Computed values

r2SCAN+rVV10 gives monoclinic C₈H₄Cl₂CuN₂S₄ [C2/m] a mean Bader basin volume (Cu) of 11.6 Å³, a mean Bader basin volume (C) of 9.7 Å³, a mean Bader basin volume (N) of 11.7 Å³, a mean Bader basin volume (H) of 4.8 Å³, a mean Bader basin volume (S) of 24.6 Å³ and a mean Bader basin volume (Cl) of 29.9 Å³. r2SCAN+rVV10 gives triclinic C₉H₁₁ClN₂O [P-1] a mean Bader basin volume (C) of 10.6 Å³, a mean Bader basin volume (H) of 4.7 Å³, a mean Bader basin volume (O) of 19.7 Å³, a mean Bader basin volume (N) of 13.7 Å³ and a mean Bader basin volume (Cl) of 35.0 Å³.